Computed values

PbUF7 (space group P-1) by r2SCAN+rVV10 => volume 14.5 Å³ per atom